Simulation summary

At the r2SCAN+rVV10 level, Ca2GaBiP (P21/m, No. 11) shows a small-sphere absorption in water over the 400–700 nm range of 10 μm²/μm³ and a small-sphere absorption in water over the 700–1350 nm range of 3.6 μm²/μm³. According to r2SCAN, HfRh4Zn2Al (P4/mmm) has a small-sphere absorption in water over the 400–700 nm range of 13 μm²/μm³ and a small-sphere absorption in water over the 700–1350 nm range of 5.4 μm²/μm³. According to r2SCAN, Mg14ZnAl (Amm2, No. 38) has a small-sphere absorption in water over the 400–700 nm range of 4.3 μm²/μm³ and a small-sphere absorption in water over the 700–1350 nm range of 1.1 μm²/μm³. According to r2SCAN, Ba3Au2Al9 (Immm) has a small-sphere absorption in water over the 400–700 nm range of 14 μm²/μm³ and a small-sphere absorption in water over the 700–1350 nm range of 5.3 μm²/μm³. At the r2SCAN level, Ti2NbAl (Cmcm, No. 63) shows a small-sphere absorption in water over the 400–700 nm range of 12 μm²/μm³ and a small-sphere absorption in water over the 700–1350 nm range of 4.9 μm²/μm³. At the r2SCAN level, Ta6Ni16Ge7 (Fm-3m) shows a small-sphere absorption in water over the 400–700 nm range of 14 μm²/μm³ and a small-sphere absorption in water over the 700–1350 nm range of 4.9 μm²/μm³. At the r2SCAN level, Y8AsP3Se4 (R-3m, No. 166) shows a small-sphere absorption in water over the 400–700 nm range of 9.1 μm²/μm³ and a small-sphere absorption in water over the 700–1350 nm range of 25 μm²/μm³. At the r2SCAN level, Ti2CoRh (P4/mmm, No. 123) shows a small-sphere absorption in water over the 400–700 nm range of 9.4 μm²/μm³ and a small-sphere absorption in water over the 700–1350 nm range of 6.4 μm²/μm³. According to r2SCAN, Ir2Ga (P2/m, No. 10) has a small-sphere absorption in water over the 400–700 nm range of 13 μm²/μm³ and a small-sphere absorption in water over the 700–1350 nm range of 4.1 μm²/μm³. At the r2SCAN level, YRhSn (P-62m) shows a small-sphere absorption in water over the 400–700 nm range of 12 μm²/μm³ and a small-sphere absorption in water over the 700–1350 nm range of 5.9 μm²/μm³. According to r2SCAN, Ni8Ga2Sb (C2/m, No. 12) has a small-sphere absorption in water over the 400–700 nm range of 23 μm²/μm³ and a small-sphere absorption in water over the 700–1350 nm range of 5.2 μm²/μm³. According to r2SCAN, Sc4IrGa3 (Pmm2, No. 25) has a small-sphere absorption in water over the 400–700 nm range of 18 μm²/μm³ and a small-sphere absorption in water over the 700–1350 nm range of 5.4 μm²/μm³. At the r2SCAN level, Y5Sc4 (P63/mcm, No. 193) shows a small-sphere absorption in water over the 400–700 nm range of 19 μm²/μm³ and a small-sphere absorption in water over the 700–1350 nm range of 6.2 μm²/μm³. At the r2SCAN level, L10 Ni2FeGa (I4/mmm) shows a small-sphere absorption in water over the 400–700 nm range of 15 μm²/μm³ and a small-sphere absorption in water over the 700–1350 nm range of 8.0 μm²/μm³. At the r2SCAN level, Ti2RhGa (P4/mmm, No. 123) shows a small-sphere absorption in water over the 400–700 nm range of 16 μm²/μm³ and a small-sphere absorption in water over the 700–1350 nm range of 4.9 μm²/μm³. At the r2SCAN level, V4CN (P21/c) shows a small-sphere absorption in water over the 400–700 nm range of 11 μm²/μm³ and a small-sphere absorption in water over the 700–1350 nm range of 4.4 μm²/μm³.